Simulation summary

1. Hf8Sb2As (C2/m): r2SCAN bulk resistivity times mean free path along the axis where the product is largest 35.1 ×10⁻¹⁶ Ω m²
2. EuHg5 (Cmmm): r2SCAN bulk resistivity times mean free path along the axis where the product is largest 19.5 ×10⁻¹⁶ Ω m²
3. Sr2NiPdGa4 (Amm2): r2SCAN bulk resistivity times mean free path along the axis where the product is largest 25.1 ×10⁻¹⁶ Ω m²
4. Hf2TiPd9 (No. 123): r2SCAN bulk resistivity times mean free path along the axis where the product is largest 136 ×10⁻¹⁶ Ω m², spin polarisation of the current 2 %
5. Ba4AsI2Cl (No. 10): r2SCAN+rVV10 bulk resistivity times mean free path along the axis where the product is largest 36.4 ×10⁻¹⁶ Ω m²
6. V2RhPt9 (No. 123): r2SCAN bulk resistivity times mean free path along the axis where the product is largest 16.0 ×10⁻¹⁶ Ω m², spin polarisation of the current 18 %
7. Au5Sn6 (No. 12): r2SCAN bulk resistivity times mean free path along the axis where the product is largest 19.4 ×10⁻¹⁶ Ω m²
8. CaCu8Zn4 (No. 139): r2SCAN bulk resistivity times mean free path along the axis where the product is largest 11.8 ×10⁻¹⁶ Ω m²
9. MgCo2Ga3 (No. 63): r2SCAN bulk resistivity times mean free path along the axis where the product is largest 18.8 ×10⁻¹⁶ Ω m²
10. ZrSeI (Pmmn): r2SCAN+rVV10 bulk resistivity times mean free path along the axis where the product is largest 982 ×10⁻¹⁶ Ω m²
11. Ca3La3YS8 (No. 166): r2SCAN+rVV10 bulk resistivity times mean free path along the axis where the product is largest 30.0 ×10⁻¹⁶ Ω m²
12. Y6Ru5Au (No. 71): r2SCAN bulk resistivity times mean free path along the axis where the product is largest 12.6 ×10⁻¹⁶ Ω m²